Simulation summary

YOS (Cmce), at 600 K by r2SCAN -> median free path (heat carriers) 4.2 nm, median speed (heat carriers) 3.4 km/s, median lifetime (heat carriers) 1.4 ps
silver lanthanum double molybdate (I-4), at T = 600 K by r2SCAN -> median free path (heat carriers) 3.3 nm, median speed (heat carriers) 2.0 km/s, median lifetime (heat carriers) 1.6 ps